## Th$_2$N$_2$S (P$\bar{3}$m1), (11$\bar{2}$0) facet, film thickness 15.9 Å
r2SCAN+SOC results
remark: doubtful: it includes the strain energy of another functional's geometry
surface energy: 1.33 J/m²

## Mn$_3$Co$_{20}$B$_6$ (Fm$\bar{3}$m), (110) facet
r2SCAN results
surface energy: 2.50 J/m²

## Co$_3$Al$_2$B$_2$ (Cmmm), (010) facet
r2SCAN results
surface energy: 1.94 J/m²

## Lu$_{12}$Zr$_{10}$GeSiO$_{42}$ (Cm), (011) facet
r2SCAN results
surface energy: 1.25 J/m²

## CrWF$_6$ (R$\bar{3}$), (11$\bar{2}$0) facet, outermost layer F, subsurface F and F
r2SCAN+U results
surface energy: 0.83 J/m²

## Ca$_3$Zn$_3$Te$_2$O$_{12}$ garnet, (100) facet
r2SCAN results
remark: may be polar
surface energy: 1.53 J/m²

## La6HfO12 (R-3), (21-31) surface
r2SCAN results
surface energy: 0.62 J/m²

## Ag$_7$CuGa$_8$Se$_8$S$_8$ (P1), (2$\bar{1}$0) facet
r2SCAN results
surface energy: 0.40 J/m²

## In$_3$SbS$_6$ (P2$_1$/m), (001) facet
r2SCAN+rVV10 results
surface energy: 0.46 J/m²

## CaNi$_2$As$_2$ (I4/mmm), (101) facet, outermost layer a half layer of Ca, subsurface Ni
r2SCAN results
surface energy: 1.01 J/m²

## Tl$_2$PdAs$_4$Se$_8$ (P$\bar{1}$), (100) facet
r2SCAN+rVV10 results
surface energy: 0.23 J/m²

## Na$_3$H$_2$I (Immm), (100) facet, film thickness 8.6 Å
rSCAN results
remark: doubtful: it includes the strain energy of another functional's geometry
surface energy: 0.29 J/m²

## TiTaMo (C2/m), (001) facet
r2SCAN results
surface energy: 2.63 J/m²

## BaAgAs (P6$_3$/mmc), (10$\bar{1}$2) facet
r2SCAN+rVV10 results
surface energy: 0.80 J/m²

## Nb$_5$Sb$_4$ (I4/m), (310) facet, outermost layer Sb (out of NbSb), subsurface Nb, Sb, Nb (out of NbSb) and Nb
r2SCAN results
surface energy: 1.01 J/m²

## SrHfGe$_2$O$_7$ (C2), (100) facet, outermost layer GeO, subsurface O
r2SCAN results
surface energy: 1.39 J/m²

## Pb$_4$HfS$_6$ (R$\bar{3}$c), (10$\bar{1}$0) facet
r2SCAN+rVV10 results
surface energy: 0.41 J/m²

## β-Co, (111) facet, film thickness 14.0 Å
PBEsol results
surface energy: 2.49 J/m²
measured: Co (Fm-3m): mean surface energy = 1.95 J/m² (solid-vapour, near melting point)

## Zr$_4$Ni$_2$N (Fd$\bar{3}$m), (111) facet, without spin polarization
r2SCAN results
surface energy: 2.02 J/m²

## Ge$_5$Si$_{11}$ (P1), (100) facet
r2SCAN results
remark: may be polar
surface energy: 1.50 J/m²

## Ba4O3 (R-3m), (01-12) surface, ending in half a plane of O over Ba
r2SCAN+rVV10 results
surface energy: 0.54 J/m²

## Mg$_3$InSb$_5$Se$_6$S$_6$ (Cm), (001) facet
r2SCAN results
surface energy: 0.07 J/m²

## Sr$_3$W$_2$O$_9$ (C2/c), (113) facet
r2SCAN results
surface energy: 0.56 J/m²

## Cd$_2$Be$_3$Se$_4$S (P2$_1$), (102) facet
r2SCAN+rVV10 results
surface energy: 0.54 J/m²

## antifluorite Rb$_2$S, (111) facet
r2SCAN results
surface energy: 0.18 J/m²

## Mg$_4$GeN$_4$ (P$\bar{1}$), (10$\bar{1}$) facet
r2SCAN results
surface energy: 1.50 J/m²

## chalcopyrite BeSiAs$_2$, (101) facet
r2SCAN results
surface energy: 1.07 J/m²

## Mg$_4$Ga$_7$AlSn$_4$N$_{16}$ (I$\bar{4}$), (102) facet
r2SCAN results
remark: may be polar
surface energy: 2.46 J/m²

## CoAgAl$_2$ (I$\bar{4}$m2), (100) facet, film thickness 7.3 Å
PET-OMat-S (machine-learned potential) results
surface energy: 1.36 J/m²

## ZnNi4O5 (C2/m), (010) surface, ending in ZnNi4O5 over ZnNi4O5
r2SCAN+U results
surface energy: 2.14 J/m²

## TiTa$_6$Nb$_2$ (P$\bar{3}$m1), (11$\bar{2}$0) facet
r2SCAN results
surface energy: 2.43 J/m²

## SrCoF$_5$ (C2/c), (100) facet, outermost layer F, subsurface F and SrCoF
r2SCAN+U results
surface energy: 0.41 J/m²